When orthorhombic Ga3 Sb3 Ti10 in Fmm2, No. 42 is calculated with r2SCAN, the net spin moment is 0.00 μB per atom.
When YIr2GeSi in P4/nmm is calculated with r2SCAN, the electric field gradient V_zz at Y is 4.61 ×10²¹ V/m², the (V_xx − V_yy)/V_zz at the Y site is 0.00, the electric field gradient V_zz at Ge is -4.85 ×10²¹ V/m², the (V_xx − V_yy)/V_zz at the Ge site is 0.00, the absolute value of the nuclear quadrupole coupling constant of germanium is 23.0 MHz and the highest ν_NQR(Ge) is 3.83 MHz.
We ran r2SCAN+rVV10 with HSE06 band edges on a Ge_In center in tetragonal Cu1 Ge1 In1 Se4 in I-4, No. 82 and found that its zero-phonon energy for hole capture at a centre of charge 0 is 1.22 eV, its E_rel (h⁺ capture at q = 0) is 0.30 eV, its mean phonon energy ħω for hole capture at q = 0 is 19 meV, its Huang–Rhys factor (lower bound) for hole capture in the 0 charge state is 15.6, its classical hole capture barrier (q = 0) is 0.69 eV and its luminescence peak if a centre of charge 0 captures a hole radiatively is 0.91 eV.
When Ti4AlN3 in P63/mmc (+5.4% shear strain between [1-100] and [11-20]) is calculated with HSE06, the calculated band gap is 0.00 eV. When unstrained Ti4AlN3 (P63/mmc) is measured, the band gap is 0 eV (a metal, no gap).
When rhombohedral Ge1 Hf4 Se9 in R-3m, No. 166 is calculated with r2SCAN+rVV10, the bulk modulus is 33 GPa.
When a Cl_O center in orthorhombic Ca2 O4 Pd1 in Pbam, No. 55 (at (x, y, z) = (0.21, 0.05, 0), Wyckoff 4g) is calculated with r2SCAN with HSE06 band edges, the zero-phonon energy for hole capture at a centre of charge 0 is 1.48 eV, the E_rel (h⁺ capture at q = 0) is 0.69 eV, the mean phonon energy ħω for hole capture at q = 0 is 43 meV, the Huang–Rhys factor (lower bound) for hole capture in the 0 charge state is 16.1, the classical hole capture barrier (q = 0) is 0.23 eV and the luminescence peak if a centre of charge 0 captures a hole radiatively is 0.80 eV.
We ran r2SCAN on hexagonal Ca1 O1 S1 Zn1 in P6_3mc, No. 186 and found that its Ca c-axis RMS displacement at 298 K is 0.114 angstrom, its square root of the mean-square displacement (MSD) of Ca along an axis normal to c at 298 K is 0.085 angstrom, its Zn c-axis RMS displacement at 298 K is 0.090 angstrom, its square root of the mean-square displacement (MSD) of Zn along an axis normal to c at 298 K is 0.101 angstrom, its O c-axis RMS displacement at 298 K is 0.089 angstrom and its square root of the mean-square displacement (MSD) of O along an axis normal to c at 298 K is 0.094 angstrom.
When Y2MgIr5B2 in P4/mbm is calculated with r2SCAN, the Im ε_inter at ħω = 3 eV is 13 and the Im ε_inter at ħω = 5 eV is 9.8.
When cubic Pd1 Ti6 Zn1 in Pm-3, No. 200 is calculated with r2SCAN, the mean atomic volume is 16.1 Å^3/atom.
When Al on Ge's site in Zn2Ge2AsP3 in C2 (in the growth that favours it most) is calculated with r2SCAN with HSE06 band edges, the formation energy in the 0 charge state with the Fermi level at the valence band maximum is 0.69 eV and the formation energy in the -1 charge state with the Fermi level at the valence band maximum is 0.72 eV.
We ran r2SCAN+rVV10 on orthorhombic PbCl2(101) covered by trigonal Te(10-10) and found that its work of separation is 0.359 J/m2, its shortest nearest-neighbor distance across the interface is 3.43 angstrom and its dipole-induced potential shift at the interface is -0.306 eV.
When Mg3(TeO3)2Br2 in C2/m is calculated with r2SCAN+rVV10 shifted to the HSE06 gap, the refractive index n (λ → ∞) is 1.88, the ε_inf is 3.52, the refractive index at a wavelength of 589 nm is 1.92, the optical anisotropy Δn in the long-wavelength limit is 0.115, the optical birefringence at 589 nm is 0.141 and the V_d is 26.
When hexagonal C1 Nb4 P3 in P6_3/mmc, No. 194 is calculated with PBEsol, the ρ_calc is 6.87 g/cm3, the decomposition energy (negative if stable) is 27 meV per atom and the N(E_F) is 0.29 per eV per atom.
When claudetite I (As2O3) is calculated with r2SCAN+rVV10, the elastic constant C44 is 14.6 GPa, the elastic constant C55 is 13.9 GPa, the elastic constant C66 is 14.5 GPa, the elastic constant C15 is -3.0 GPa, the elastic constant C25 is 5.9 GPa and the elastic constant C35 is -2.2 GPa.
We ran r2SCAN+rVV10 on monoclinic Pr1 Se4 Tl2 Y1 in P2/m, No. 10 (remark: 4f levels left out) and found that its ΔE_hull is 6 meV per atom, its ρ_calc is 6.67 g/cm3 and its heat of formation with spin-orbit effects included is -1.553 eV per atom.
When monoclinic Mo1 S1 Se1 in Cm, No. 8 is calculated with HSE06+D3(BJ), the calculated smallest valence-to-conduction band gap at the same k-point is 1.927 eV.
When orthorhombic Cr1 Fe1 Ir1 Pt1 in Pmm2, No. 25 ((2,2) superlattice) is calculated with BEEF-vdW (remark: not the ground state; doubtful: it includes the strain energy of another functional's geometry), the ΔE_f is -0.03 eV per atom.
When trigonal F6 K1 Li1 Pd1 in P312, No. 149 is calculated with SevenNet-0 (machine-learned potential), the arithmetic mean of the Voigt and Reuss shear moduli is 11.82 GPa, the VRH Young's modulus is 30.93 GPa, the elastic modulus C11 is 45.24 GPa, the elastic modulus C12 is 23.37 GPa, the elastic modulus C13 is 16.89 GPa and the elastic modulus C33 is 39.03 GPa.
When rhombohedral AlF3(01-12) covered by rhombohedral BaSiF6(10-10) is calculated with r2SCAN+rVV10, the work of separation is 0.696 J/m2, the shortest nearest-neighbor distance across the interface is 1.86 angstrom and the dipole-induced potential shift at the interface is -1.88 eV.
When monoclinic Pt2 Se5 Te3 Zr2 in Pm, No. 6 (+0.8% [010] uniaxial strain) is calculated with rev-vdW-DF2, the calculated band gap is 0.00 eV.
When the Si_Hf–N_i center in monoclinic HfO2 in P2_1/c, No. 14 is calculated with HSE06 (remark: the host may rearrange around Si_Hf–N_i(-3); some electrons of Si_Hf(-2) may be the host's own; N_i(-3) can rearrange into a lower defect; the host may rearrange around N_i(-3); N_i can rearrange into a lower defect), the E_b (energy cost of separating the pair) for E_F at the CBM is -0.01 eV.
When orthorhombic Ga4 Pd1 Pt1 Y2 in Amm2, No. 38 is calculated with r2SCAN, the Fermi-level density of states is 0.36 per eV per atom.
We ran r2SCAN on wulfenite (PbMoO4) in I4_1/a, No. 88 and found that its average lattice thermal conductivity at 300 K is 1.307 W/m-K, its lattice thermal conductivity perpendicular to the c axis at 300 K is 1.382 W/m-K, its κ_L along the c axis at 300 K is 1.158 W/m-K and its mean phonon thermal conductivity κ_ph at 300 K, excluding phonon-isotope scattering is 1.311 W/m-K. As measured, PbMoO4 (I41/a) has a thermal conductivity of 1.5 W/(m K) (scheelite, single crystal, 298 K), a thermal conductivity of 1.5 W/(m K) (same along a and c) and a thermal conductivity of 1.5 W/(m K) (along c).
We ran PBEsol on rhombohedral Bi1 Li2 O6 Ta1 in R3, No. 146 and found that its ΔE_f is -2.00 eV per atom.
We ran r2SCAN on cubic Fe4 Hf1 Zn1 in F-43m, No. 216 and found that its intensity reflection coefficient at 450 nm is 48 %, its intensity reflection coefficient at 550 nm is 58 %, its intensity reflection coefficient at 633 nm is 53 % and its intensity reflection coefficient at 650 nm is 55 %.
When Sr4Mn2O7 in P21/c is calculated with HSE06, the calculated smallest direct band-gap energy E_g,dir is 3.67 eV.
We ran r2SCAN+rVV10 on orthorhombic Ba1 Se2 Te1 in C222, No. 21 and found that its nearest-neighbour spacing d(Se–Se) is 2.59 angstrom, its nearest-neighbour spacing d(Te–Te) is 2.76 angstrom and its NN Ba–Se separation is 3.35 angstrom.
We ran PBEsol on a neutral Ir_Ga center (site 1 of 2) in tetragonal Fe1 Ga2 Ir4 Zn1 in P4/mmm, No. 123 (32 atoms/cell) and found that its electronic density of states near the Fermi level (within about 0.4 eV) is 0.460 states/eV per atom, its degree of spin polarisation around E_F is -1.98 %, its total magnetic moment per cell is 16.04 Bohr magnetons and its maximum local spin moment is 3.156 Bohr magnetons.
When orthorhombic Rh5 Sn3 in Cmmm, No. 65 is calculated with r2SCAN, the bulk modulus is 192 GPa.
When K3Tl3PtO8 in R-3m is calculated with r2SCAN, the average Bader volume of K is 18.6 Å3, the average Bader volume of Tl is 17.3 Å3, the average Bader volume of Pt is 12.8 Å3 and the average Bader volume of O is 14.1 Å3.
When CsRbGe2F6 in Pm is calculated with r2SCAN (remark: without LO-TO splitting), the highest phonon wavenumber at q = 0 (without LO–TO splitting) is 565 cm-1.
When trigonal Ba1 F9 Mn2 Tl3 in P-3m1, No. 164 is calculated with r2SCAN+U, the ΔE_hull is 58 meV per atom, the ρ_calc is 6.25 g/cm3 and the heat of formation with spin-orbit effects included is -2.715 eV per atom.